DFT results

Task: estimate the r²SCAN result for triclinic Sr<sub>2</sub>Ge<sub>5</sub>N<sub>8</sub> in P1, #1.
Answer: density ρ 4.97 g/cm³ and atomization energy per atom 4.50 eV per atom

Task: estimate the r²SCAN result for hexagonal Ca<sub>2</sub>Cu<sub>3</sub>GaSb in P6<sub>3</sub>/mmc, #194.
Answer: density ρ 5.22 g/cm³, energy above the convex hull of competing phases 84 meV/atom, atomization energy per atom 3.51 eV per atom and density of states at the Fermi level 0.33 per eV per atom

Q: What does r²SCAN+rVV10 give for monoclinic Tl<sub>2</sub>SnS<sub>3</sub> in C2/m, #12?
A: The density ρ is 6.36 g/cm³ and the atomization energy per atom is 3.40 eV per atom.
As measured, it has a density of 6.34 g/cm³ (monoclinic).

Q: What does HSE give for orthorhombic Ba<sub>2</sub>PtSn in Cmcm, #63?
A: The density ρ is 7.17 g/cm³.